DFT results

DFT (PBEsol) gives B4N3As in P3m1, #156 a cell volume (8 atoms) of 59.43 Å³.
BEEF-vdW predicts that L11 PdAg in R-3m has a unit cell volume (hexagonal axes) of 101.8 Å³ and a number of atoms in the cell of 6.
SevenNet-l3i5 (machine-learned potential) predicts that Si2As2O in Cmc2_1, #36 has a volume of the unit cell (Z = 4) of 402.7 Å³.
hybrid DFT (HSE06) gives cobalt monosilicide in Pnma, #62 a unit cell volume (Z = 4) of 89.10 Å³.
DFT (r2SCAN) gives Gd4FeO4Se4 in C2/m, #12 a conventional cell volume (26 atoms) of 514.5 Å³.
DFT (PBEsol) gives zirconium silicon telluride in P4/nmm, #129 a volume of the unit cell of 125.1 Å³, a number of atoms in the cell of 6 and a volume per atom of 20.84 Å³.
DFT (PBEsol) predicts that Ag7Ga in Fmmm has a unit cell volume (Z = 4) of 528.6 Å³.
DFT (PBE) gives GdMgN2 in R-3m a unit cell volume (hexagonal axes, 12 atoms) of 158.8 Å³.